Computed values

Fe2CoCuB4 in Imm2, -2.4% uniaxial strain along [100] | AM05 | calculated VBM–CBM gap 0.00 eV
CsBiO2 in C2/c | r2SCAN | calculated VBM–CBM gap 2.74 eV